Ba₂SrUO₆ in No. 14 / r²SCAN / effective mass of holes in the b direction: 2.9 m_0 / hole effective mass at 10 degrees from the crystallographic a direction: 3.1 m_0 / hole effective mass mh* at 10° from the (001) normal: 4.6 m_0
Rb₆PoO₆ in No. 148 / r²SCAN / in-plane (ab) hole effective mass: 9.1 m_0 / effective mass of holes in the c direction: 16 m_0
Mn₃Sb(PO₄)₄ in No. 6 / r2SCAN+U / effective mass of holes in the b direction: 7.2 m_0
grumiplucite (Bi₂HgS₄) / r2SCAN+rVV10 / hole effective mass along the a axis: 0.41 m_0 / effective mass of holes in the b direction: 0.43 m_0 / hole effective mass perpendicular to the ab plane: 3.7 m_0